DFT results

tetragonal Al2As5Ga2In (I-4m2, #119) by PBE+D3(BJ) -> cell volume (20 atoms) 478.4 Å³
tetragonal Cd3FeSe4 (P-42m, #111) by PBEsol -> cell volume (8 atoms) 210.1 Å³
monoclinic Ca2CdPt2 (C2/m, #12) by PET-OMAD-S (machine-learned potential) -> cell volume (10 atoms) 217.3 Å³, volume per atom 21.73 Å³
orthorhombic Te2W (Pmn2_1, #31) by PBE+D3(BJ) -> cell volume (Z = 4) 296.6 Å³
rhombohedral BiO3Y (R3c, #161) by r2SCAN+rVV10 -> cell volume (hexagonal axes, Z = 6) 465.0 Å³
cubic BiNa3S4 (I-43m, #217) by r2SCAN -> cell volume 377.3 Å³, number of atoms in the cell 16
orthorhombic InScZr6 (Pmmn, #59) by r2SCAN -> cell volume 369.8 Å³, number of atoms in the cell 16
WFe22B6 (F-43m) by PBE -> cell volume (Z = 4) 1187 Å³
Ca3Lu4O9 (R32) by HSE06 -> cell volume (hexagonal axes, 48 atoms) 696.3 Å³
trigonal CaSb2Sr2 (P-3m1, #164) by PBEsol -> cell volume 177.0 Å³, number of formula units Z 1
beta-Sn (I4_1/amd, #141) by MACE-MPA-0 (machine-learned potential) -> cell volume (4 atoms) 113.7 Å³, volume per atom 28.44 Å³
ZrHTeCl (R3m) by r2SCAN+rVV10 -> cell volume (hexagonal axes) 241.3 Å³, number of formula units Z 3, volume per atom 20.11 Å³